G0W0 from r²SCAN, with spin-orbit coupling where it matters, at 300 K run on rock-salt PbTe finished: density-of-states mass of the electrons by G0W0 = 0.17 mₑ